DFT results

Formula, Symmetry, System, Method, Mean tensile surface stress (τ_11 + τ_22)/2 [N/m]
SrCd2As2, P-3m1, "(10-12) surface, ending in half a plane of Sr over Cd", r²SCAN+rVV10, 0.2
AgCdInSe3, Cm, "(010) surface, ending in AgCdInSe3 over AgCdInSe3", r²SCAN+rVV10, 0.5
SrIrP, "P213, No. 198", "(110) surface plane, terminated by half a plane of Sr over SrIrP", r2SCAN, 0.4
GdTe, Fm-3m, "(111) surface, ending in half a plane of Te over Gd", r²SCAN+rVV10, 1.3
Sc5ZrIn6, "Immm, No. 71", "(100) surface plane, terminated by Sc5ZrIn6 over Sc5ZrIn6", r2SCAN, 2.1
Mg4Ag3, "I4/mmm, No. 139", "(001) surface plane, terminated by Mg over Ag", r2SCAN, 0.6
Ni12P5, I4/m, "(110) surface, ending in Ni over P", r2SCAN, 3.4
Bi2TiO5, "Pnma, No. 62", "(101) surface plane, terminated by half a plane of O over O, Ti, half a plane of O and Bi", r2SCAN, 0.1
NbVP, Pnma, "(210) surface, ending in P over Nb", r2SCAN, 2.2
NiIrO4, "Cmmm, No. 65", "(110) surface plane, terminated by half a plane of Ni over O", r2SCAN, -1.5
ordered Ba0.5Ca1.5Zn, "P4mm, No. 99", "(100) surface plane, terminated by half a plane of Ca2Zn over BaCaZn", r2SCAN, 0.2
YMoC2, "Pnma, No. 62", "(100) surface plane, terminated by C over C and YMo", r2SCAN, -3.7
La3Co2B2N3, I4/mmm, "(101) surface, ending in half a plane of N over La and Co", r2SCAN, -0.8
antimony, "Pm-3m, No. 221", "(210) surface plane, terminated by Sb over Sb", r²SCAN+rVV10, 0.1
Ni3Cu, "R-3m, No. 166", "(10-11) surface plane, terminated by half a plane of Cu over Ni", r2SCAN, 1.6
CuPdRhS4, Imma, "(101) surface, ending in half a plane of Rh over Cu", r2SCAN, -0.2
Zr3Zn3C, "Fd-3m, No. 227", "(110) surface plane, terminated by half a plane of ZnC over 2 Zr", r2SCAN, 0.4
Ti2W5, "R-3m, No. 166", "(11-20) surface plane, terminated by Ti2W5 over Ti2W5", r2SCAN, 3.6
hexagonal Laves phase TaFe2, -, "(10-10) surface plane, terminated by half a plane of Fe over 2 Fe and Ta2Fe", r2SCAN, 2.4
CuAgZn2, "P4/mmm, No. 123", "(100) surface plane, terminated by half a plane of Zn over CuAg", r2SCAN, 1.9
SnMoO4, I41md, "(100) surface, ending in O over SnMoO2", r2SCAN, 1.1
cubic potassium bromoplatinate, "Fm-3m, No. 225", "(111) surface plane, terminated by KBr3 over Pt", r²SCAN+rVV10, 0.1
BaCuAgSb2, "P4/nmm, No. 129", "(100) surface plane, terminated by BaCuAgSb2 over BaCuAgSb2", r²SCAN+rVV10, 1.4
orthorhombic perovskite calcium hafnium sulfide, -, "(001) surface plane, terminated by 2 S over S", r2SCAN, 0.8
rock salt tin monotelluride, -, "(110) surface plane, terminated by SnTe over SnTe", r²SCAN+rVV10, 0.5
LaAg2Si2, "I4/mmm, No. 139", "(101) surface plane, terminated by half a plane of La over Ag", r2SCAN, 0.7
ErMg2, P63/mmc, "(10-10) surface, ending in Er2Mg over 2 Mg", r2SCAN, 0.5
La2Ni3, "Cmce, No. 64", "(001) surface plane, terminated by half a plane of Ni over La", r2SCAN, 1.9
bismuth pentafluoride, "I4/m, No. 87", "(100) surface plane, terminated by F over F", r²SCAN+rVV10, 0.0
Co3Ga2Al, "P4/mmm, No. 123", "(110) surface plane, terminated by Co3Ga2Al over Co3Ga2Al", r2SCAN, 2.9
magnesium tantalate, "P42/mnm, No. 136", "(110) surface plane, terminated by 2 O over O", r2SCAN, 0.6
rock salt thulium antimonide, -, "(100) surface plane, terminated by TmSb over TmSb", r²SCAN+rVV10, 1.2